hybrid DFT (HSE06) predicts that RuCrP4 [P2/m] has a computed band-gap energy of 0.8 eV.